Simulation summary

PI4Cl3 (P-1, no. 2) was studied in r2SCAN+D4, where its magnetic moment per formula unit equals 0.00 μB.

Within DFT (r2SCAN), Co2SeS3 (Pm, no. 6) is found to have a net moment of 2.00 μB per formula unit.

Within DFT (r2SCAN), Ce2CoRu3 (R-3m, no. 166) is found to have a net magnetic moment of 1.77 μB per formula unit.

Within DFT (PBEsol), Sc2Mo2AlC2Cl (P6_3/mmc, no. 194) is found to have a magnetic moment of 0.00 μB/formula unit.

Within hybrid DFT (HSE06), L12 Fe3Ga (Pm-3m) is found to have a magnetic moment per formula unit of 8.09 μB.

Within DFT (PBE), Ni2ZnGa2Bi (P-3m1, no. 164) is found to have a total spin moment of 0.00 μB/formula unit.

Within r2SCANh, C15 NbCr2 (Fd-3m, no. 227) is found to have a total spin moment of 0.22 μB/formula unit.

ZrTaAs (I4/mmm) was studied in DFT (r2SCAN), where its net magnetic moment per formula unit equals 0.00 μB.